Calculated properties

r2SCAN+rVV10 predicts that PbAsF$_{7}$ (P$\bar{1}$) has a bulk modulus of 41 GPa.